| Formula | Symmetry | System | Method | Remark | Result |
|---|---|---|---|---|---|
| orthorhombic C5H4BF3N2O3 | Pca2_1 | - | r2SCAN+rVV10 | - | average Bader volume of C 10.1 Å3; average Bader volume of H 5.2 Å3; average Bader volume of B 1.1 Å3; average Bader volume of O 15.6 Å3; average Bader volume of N 8.0 Å3; average Bader volume of F 16.6 Å3 |
| rhombohedral LiBa3TaO6 | R-3c | - | r²SCAN | - | ∂E_g/∂p 13.3 meV/GPa; calculated slope of E_g versus the natural logarithm of volume -1.23 eV; calculated logarithmic volume derivative of the minimum direct bandgap -1.36 eV; K 92.1 GPa |
| Cd8S5Te3 | P3m1 | - | PBEsol | - | lowest Γ-point phonon frequency excluding acoustic modes (imaginary reported as negative) 16.44 1/cm; κ_l,avg (300 K) 2.597 W/(m K); lattice contribution to the thermal conductivity normal to the c axis at room temperature 2.977 W/(m K); directionally averaged lattice thermal conductivity at room temperature without isotope scattering 2.651 W/(m K) |
| tetragonal Sr2CoN2 | I4/mmm | - | r2SCAN shifted to the HSE06 gap | - | refractive index for 589 nm light polarised normal to the c axis 2.52; n_c(589 nm) 2.79 |
| rhombohedral GeP2S6 | R3 | at 600 K | r2SCAN+rVV10 | - | frequency below which phonons contribute 50% of κ_L 53 1/cm; frequency below which phonons contribute 90% of κ_L 88 1/cm |
| tetragonal ordered Mg0.8Zn0.2O | I4/m | - | vdW-DF3-opt2 | - | formation energy from the elements -2.6 eV/atom |
| tetragonal SrV4O9 (1 0 0) surface | P4/n | terminated by O over VO | r2SCAN+U | - | O surface-atom displacement along the outward normal, referenced to the slab center 0.47 Å |
| Li2AgScBr6 | R3 | - | r²SCAN | - | E_g (r2SCAN, no SOC) 2.82 eV |
| GdAl3 | R-3m | - | r²SCAN | - | (ρλ)_max (worst transport axis) 23.3 ×10⁻¹⁶ Ω m² |
| trigonal LaScH2ClI3 | P3m1 | - | rVV10 | - | conduction-band effective mass 1.63 mₑ |
| aluminum arsenide | - | Be_{Al}–Be_{Al} center | r²SCAN | - | transition level ε(−1/−2) measured from the VBM 0.35 eV |
| tetragonal LiLuOSe | P4/nmm | - | r²SCAN | - | Lu quadrupolar coupling constant C_Q (absolute value) 1797 MHz; highest ν_NQR(Lu) 385 MHz; O-site V_zz 0.54 ×10²¹ V/m²; η_Q(O) 0.00; O quadrupolar coupling constant C_Q (absolute value) 0.334 MHz; highest ν_NQR(O) 0.100 MHz |
| orthorhombic Mn3Fe | Amm2 | - | r²SCAN | - | plasma energy 2.90 eV; RMS Fermi velocity 2.09 ×10⁵ m/s; product of electrical resistivity ρ and carrier mean free path λ 13.3 ×10⁻¹⁶ Ω m²; ω_p,min 2.43 eV; max. plasma freq. 3.28 eV; electrical resistivity times electron mean free path (ρ·λ) for transport along the best axis 10.6 ×10⁻¹⁶ Ω m² |
| orthorhombic bismuth thiophosphate | Ibca | - | r²SCAN | - | formation energy from the elements -0.4 eV/atom |
| tetragonal Cr2AlB2 | P4/mbm | - | r²SCAN | - | interband ε_2 at 0.5 eV 25; interband ε_2 at 0.75 eV 15; interband ε_2 at 1 eV 12; interband ε_2 at 1.25 eV 12; interband ε_2 at 1.5 eV 23; interband ε_2 at 2 eV 32 |
| orthorhombic Mg2GaSbN4 | Pmn2_1 | V_{Mg} center, in equilibrium with the phases into which the crystal would decompose | r2SCAN with HSE06 band edges | further charges may be stable | formation energy ΔE_f with the Fermi level at the center of the bandgap 5.53 eV |
| orthorhombic ScNbB2 | Amm2 | - | PBEsol | - | ρ(300 K) 30 μΩ cm |
| ErCoSi2 | Cmcm | - | r²SCAN | - | erbium 5d occupation number per atom 2.3; erbium 5d band centre (filled states only, Fermi level at zero) -3.03 eV; cobalt 3d occupation number per atom 8.1; cobalt 3d band centre (filled states only, Fermi level at zero) -1.79 eV; silicon 3p occupation number per atom 2.9; silicon 3p band centre (filled states only, Fermi level at zero) -3.74 eV |
| monoclinic Ag2BiAsO6 | C2 | - | LDA | - | atomic volume 13 Å3/atom |
| tetragonal Mg30CoFeO32 | P4/mmm | - | r2SCAN+U | - | depth of the opposite-spin VBM below the overall VBM 0.97 eV; CBM offset between the two spin channels 0.94 eV |
| Na2Tl2MnO6 | C2/m | - | r²SCAN | - | atomic volume 14 Å3/atom |
| Sr0.5Ca0.5Ta2O6 | Pnma | random substitutional alloy | HSE06 | - | calculated E_g^SOC 4.98 eV; calculated band gap bowing parameter -0.01 eV |
| LaIrGe | P63/mmc | - | r²SCAN | - | lanthanum 5d occupation number per atom 2.0; lanthanum 5d band centre (filled states only, Fermi level at zero) -2.63 eV; lanthanum 4f occupation number per atom 0.2; lanthanum 4f band centre (filled states only, Fermi level at zero) -1.82 eV; iridium 5d occupation number per atom 8.1; iridium 5d band centre (filled states only, Fermi level at zero) -2.71 eV |
| delta-calcium tellurite | - | - | r2SCAN+rVV10 | - | elastic modulus c11 52.1 GPa; elastic modulus c12 22.0 GPa; elastic modulus c13 24.8 GPa; elastic modulus c22 94.5 GPa; elastic modulus c23 10.4 GPa; elastic modulus c33 33.7 GPa |
| spinel zinc manganite | - | - | r2SCAN+U | - | splitting between the top valence band and the next same-spin band 0.12 eV |
| monoclinic Hf2TiGeO8 | P2 | neutral Ge_{Hf} center (site 2 of 2), 36-atom cell, from the pure elements | SCAN+rVV10 | doubtful: it includes the strain energy of another functional's geometry | energy of formation 6.6 eV |
| BaAgBiSe3 | P21/m | - | r2SCAN and r2SCAN+rVV10 | - | highest polar longitudinal optical phonon frequency 181 1/cm |
| cubic RuPtNiAl | F-43m | - | HSE06 | - | Fermi velocity averaged over the Fermi surface 2.069 10⁵ m/s |
| Cu0.875Ag0.125GaS2 | I-42d | random substitutional alloy | r²SCAN | - | mixing enthalpy ΔH_mix 6.1 meV/atom; solid-solution interaction parameter W 0.221 eV per shared site; calculated density 4.45 g/cm3; volume in excess of the Vegard's law prediction 0.0 % |
| a-In0.52Ga0.23Sn0.19Zn0.06O1.565 | - | - | r2SCAN with HSE06's shift | a learned potential made the glass | real part of the refractive index at 633 nm 2.068 |
| ordered Hf0.5Zr0.5O2 | Pc | Ga_{Hf}–La_{Zr} center, an ordered alloy | HSE06 | the host may rearrange around Ga_Hf–La_Zr(0) | transition level ε(0/−2) measured from the VBM 1.49 eV; transition level ε(0/−2) measured down from the CBM 4.10 eV |
| Sr2Pt3ZnGe4 | P-4m2 | - | r²SCAN | - | real part of the relative permittivity at 633 nm -6.3; imaginary part of the dielectric function at 633 nm 14 |